First-principles data

Calculations on Ga4Al3InAs6Sb2 (Cm) with r²SCAN yield a unit cell volume of 800.8 Å³, a number of formula units Z of 2 and a volume per atom of 25.02 Å³.
Calculations on Ni2GaAs (nickel gallium arsenide) (Pmc21) with PET-OMat-S (machine-learned potential) yield a unit cell volume (Z = 2) of 110.2 Å³.